[DFT-PBEsol] kesterite copper cadmium germanium selenide: unit-cell volume (16 atoms) = 363.2 Å³